| crystal | space group | method | result |
|---|---|---|---|
| Pd₆NbMg | P4/mmm | hybrid DFT (HSE06) | conventional cell volume 121.6 Å³; number of formula units Z 1 |
| PbB2SO2F2 | Cm | DFT (LDA) | conventional cell volume 188.2 Å³; number of formula units Z 2; volume per atom 11.76 Å³ |